DFT-r2SCAN run on Ge10 Ho5 Os4 [P4/mbm] finished: share of the equilibrium shape on {001} = 1 %